SnNb3S6 [P6322] by PBEsol+SOC -> resistivity ρa at T = 300 K 38 μΩ-cm, resistivity parallel to c at 300 K 520 μΩ-cm